We ran r2SCAN+rVV10 on PdSeS (P3m1, No. 156) and found that its energy above the hull (EAH) is 51 meV per atom, its energy of cohesion is 3.69 eV atom⁻¹, its D(E_F) is 0.35 per eV per atom, its band value of the electronic specific heat coefficient is 2.46 mJ/(mol K²) and its volumetric mass density is 6.49 g cm⁻³.

We ran r2SCAN+rVV10 on Ba2Sb (Cmcm, No. 63) and found that its energy above the hull (EAH) is 65 meV per atom, its energy of cohesion is 3.47 eV atom⁻¹, its D(E_F) is 0.28 per eV per atom, its band value of the electronic specific heat coefficient is 2.01 mJ/(mol K²), its volumetric mass density is 4.92 g cm⁻³ and its DFT+SOC formation energy is -1.059 eV atom⁻¹. Experiment gives Ba2Sb (La2Sb type, I4/mmm) a density of 5.23 g/cm³ (X-ray diffraction).

We ran DFT-r2SCAN on YAgO3 (Pbcm, No. 57) and found that its constant-volume heat capacity at 50 K is 17.5 J/(mol K), its constant-volume heat capacity at 100 K is 45.0 J/(mol K), its constant-volume heat capacity at 200 K is 81.0 J/(mol K), its constant-volume heat capacity at 298 K is 99.0 J/(mol K), its constant-volume heat capacity at 600 K is 117.0 J/(mol K) and its constant-volume heat capacity at 1000 K is 122.0 J/(mol K).

When Sr2Mn3Sb2O2 (I4/mmm, No. 139) is calculated with DFT-r2SCAN, the vibrational entropy at 50 K is 33.3 J/(mol K), the vibrational entropy at 100 K is 104.4 J/(mol K), the vibrational entropy at 200 K is 221.4 J/(mol K), the vibrational entropy at 298 K is 302.4 J/(mol K), the vibrational entropy at 600 K is 452.7 J/(mol K) and the vibrational entropy at 1000 K is 566.1 J/(mol K).

We ran PBEsol+DMFT on Y2PtNi (P4/mmm) and found that its Sommerfeld coefficient is 6.976 mJ/(mol K²).

We ran DFT-r2SCAN on Ga4P3N (Cm, No. 8) and found that its mean linear expansion coefficient α at 300 K is 5.694 10⁻⁶/K, its Grüneisen constant γ at 300 K is 0.860, its heat capacity C_p at 300 K is 169.92 J/(mol K) and its entropy at 298.15 K is 194.24 J/(mol K).

When Hf5Rh (C2/m, No. 12) (using the Ta5Rh cell parameters) is calculated with PBEsol+DMFT, the Sommerfeld coefficient is 16.476 mJ/(mol K²).

When usovite (Ba2CaMgAl2F14) is calculated with DFT-r2SCAN, the vibrational entropy at 50 K is 34 J/(mol K), the vibrational entropy at 100 K is 122 J/(mol K), the vibrational entropy at 200 K is 306 J/(mol K), the vibrational entropy at 298 K is 454 J/(mol K), the vibrational entropy at 600 K is 766 J/(mol K) and the vibrational entropy at 1000 K is 1012 J/(mol K).

When Nb3C2 (R-3c, No. 167) (using the Zr3C2 cell parameters) is calculated with PBEsol+DMFT, the Sommerfeld coefficient is 9.495 mJ/(mol K²).

When AgAlSiS4 (I-4, No. 82) is calculated with DFT-r2SCAN, the vibrational entropy at 50 K is 25.2 J/(mol K), the vibrational entropy at 100 K is 65.8 J/(mol K), the vibrational entropy at 200 K is 137.9 J/(mol K), the vibrational entropy at 298 K is 193.2 J/(mol K), the vibrational entropy at 600 K is 304.5 J/(mol K) and the vibrational entropy at 1000 K is 391.3 J/(mol K).

When NbW6Al (R-3m, No. 166) is calculated with PBEsol+DMFT, the Sommerfeld coefficient is 12.136 mJ/(mol K²).

When Cu3Cr3Te8 (R-3m, No. 166) is calculated with DFT-r2SCAN, the energy above the hull (EAH) is 34 meV per atom, the energy of cohesion is 3.16 eV atom⁻¹, the D(E_F) is 0.43 per eV per atom, the band value of the electronic specific heat coefficient is 14.1 mJ/(mol K²), the volumetric mass density is 6.52 g cm⁻³ and the DFT+SOC formation energy is -0.285 eV atom⁻¹.